{"formula": "Sb2Se3", "sg": "P21/c", "xc": "r2SCAN+rVV10", "energy cost of exfoliation per unit area (ΔE_exf) [meV/Å²]": 22.5, "energy of exfoliation [meV/atom]": 126, "single-layer ionisation potential [eV]": 5.44}
{"formula": "Ni2VTe2Se", "sg": "P21/m", "xc": "r2SCAN+rVV10", "energy cost of exfoliation per unit area (ΔE_exf) [meV/Å²]": 20.3, "energy of exfoliation [meV/atom]": 64, "exfoliation energy for a more favorable stacking order [meV/Å²]": 21.1, "density of states D(E_F) of the free-standing layer [per eV per atom]": 0.34, "monolayer work function [eV]": 4.87}
{"formula": "Cr2ZnF12", "sg": "P-1", "xc": "r2SCAN+U+rVV10", "energy cost of exfoliation per unit area (ΔE_exf) [meV/Å²]": 16.9, "energy of exfoliation [meV/atom]": 25, "single-layer ionisation potential [eV]": 9.37, "monolayer electron affinity [eV]": 8.43}
{"formula": "PtO2", "sg": "P63mc", "xc": "r2SCAN+rVV10", "energy cost of exfoliation per unit area (ΔE_exf) [meV/Å²]": 28.6, "energy of exfoliation [meV/atom]": 80, "single-layer ionisation potential [eV]": 7.29}